## GdCu2Si2 (I4/mmm), (103) surface plane, top layer Cu, then Si
DFT (r2SCAN) results
Gd magnetic moment (topmost sites, within atomic spheres): 7.08 μB